First-principles data

WNi3Pt4 (I4/mmm) by r²SCAN -> mean Bader charge (W) 1.36 e, mean Bader charge (Ni) 0.28 e, mean Bader charge (Pt) -0.55 e
orthorhombic calcium titanium oxide (Pnma), titanium monovacancy, defect formation energy minimized over growth conditions by r2SCAN with HSE06 band edges (remark: By its imaginary polar vibration the perfect crystal would distort at 0 K, and these numbers are for the undistorted form) -> formation energy with Fermi level at valence band top (charge +2) 3.06 eV, formation energy with Fermi level at valence band top (charge +1) 4.29 eV, formation energy with Fermi level at valence band top (charge 0) 5.57 eV, formation energy with Fermi level at valence band top (charge -1) 7.49 eV, formation energy with Fermi level at valence band top (charge -2) 9.44 eV, formation energy with Fermi level at valence band top (charge -4) 11.45 eV
PdGaO2 (R-3m), (11-20)-oriented surface, 7.3 Å thick film by r²SCAN -> mean distance to the nearest neighbour 1.928 Å, distance between the film's outermost nuclei 5.912 Å, shortest distance between two atoms 1.833 Å
Li4Cr2(HPO4)3(PO4) (P1) by r2SCAN+U -> net moment 0.24 μB per atom
Sc2NiGa2 (Amm2) by r²SCAN -> volume 17.1 Å³ per atom
Ag2HgSnTe2S2 (C2), lanthanum dopant on a mercury site by DD-RSH-CAM -> transition level above valence band (+1/0) 0.78 eV, transition level below conduction band (+1/0) 0.00 eV
film of InAs(110) on InGaAs2(100) [zincblende (110)] by r2SCAN+rVV10 -> work of separation 1.48 J/m², shortest distance across 2.45 Å, interface dipole -0.19 eV
rutile titania, migration of the N_O–V_O pair, 1+ charge state by r²SCAN (remark: The test that the top is a first-order saddle didn't settle; this method missed its lab check) -> migration barrier (in all three dimensions) 1.37 eV